Calculated properties

Within r²SCAN+rVV10, Fm-3m MgO(100) on F-43m BeTe(100), fit 2 is found to have a work of separation of 1.16 J/m², a shortest distance across of 1.56 Å and an interface dipole of -3.18 eV.